DFT results

Q: What does DFT (PBE) give for Pb3Si3Sb8 (Pm, No. 6)?
A: The unit-cell volume (14 atoms) is 468.5 Å³.

Q: What does r2SCAN meta-GGA give for Sc6Al2NO (Fm-3m, No. 225)?
A: The unit-cell volume is 675.5 Å³, the number of formula units Z is 4 and the volume per atom is 16.89 Å³.

Task: estimate the MACE-MPA-0 (machine-learned potential) result for BaBeGeO4 (Cm, No. 8).
Answer: unit-cell volume (14 atoms) 209.5 Å³

Q: What does r²SCAN+rVV10 give for cubic K2Sn2O3?
A: The unit-cell volume (Z = 4) is 566.7 Å³.

Q: What does DFT (PBEsol) give for CuPt-ordered InGaAs2?
A: The unit-cell volume (hexagonal axes) is 305.4 Å³ and the number of atoms in the cell is 12.

Task: estimate the PET-MAD-S 1.6 (machine-learned potential) result for the La-Au-Ga-Al compound LaAuGa2Al4 (P4/mmm, No. 123).
Answer: unit-cell volume (Z = 1) 154.6 Å³

Task: estimate the r2SCAN meta-GGA result for lead cadmium tin sulfide (Pb2CdSn2S5) (R-3m, No. 166).
Answer: unit-cell volume (hexagonal axes) 735.6 Å³ and number of atoms in the cell 30

Task: estimate the DFT (PBEsol) result for YAgOS (I-4m2, No. 119).
Answer: unit-cell volume 280.9 Å³ and number of formula units Z 4

Task: estimate the r2SCAN meta-GGA result for CsYRu4Ge2As2 (P4/mmm, No. 123).
Answer: unit-cell volume 212.8 Å³ and number of formula units Z 1

Q: What does r²SCAN+U give for cobalt gold oxide (Co3AuO6) (P21/c, No. 14)?
A: The unit-cell volume (20 atoms) is 203.8 Å³.

Task: estimate the WC result for Ca3PCl3 (Cmmm).
Answer: unit-cell volume (Z = 2) 357.6 Å³

Task: estimate the LAK result for Al2AsSb (P-4m2, No. 115).
Answer: unit-cell volume 108.1 Å³, number of atoms in the cell 4 and volume per atom 27.02 Å³

Task: estimate the CHGNet 0.3.0 (machine-learned potential) result for the Mg-Ta-Rh compound MgTaRh2 (Fm-3m, No. 225).
Answer: unit-cell volume 249.9 Å³ and number of formula units Z 4

Task: estimate the DFT (PBEsol) result for scandium aluminum phosphide (ScAl4P5) (I-4, No. 82).
Answer: unit-cell volume (Z = 2) 428.5 Å³

Task: estimate the MACE-MPA-0 (machine-learned potential) result for Cs2LiAlI6 (P4/mmm).
Answer: unit-cell volume (Z = 1) 419.3 Å³

Task: estimate the r2SCAN meta-GGA result for γ-CuCl.
Answer: unit-cell volume (8 atoms) 153.8 Å³